Simulation summary

r2SCAN+U gives RbK2PuBr6 (P2_1/c, #14) a magnetisation μ_0M of 0.15 T.